Computed values

C4H7ON [No. 2] / r²SCAN+rVV10 / elastic constant (C24) 2.4 GPa / elastic constant (C25) -1.2 GPa / elastic constant (C26) -6.3 GPa / elastic constant (C34) -1.5 GPa / elastic constant (C35) -6.3 GPa / elastic constant (C36) 2.4 GPa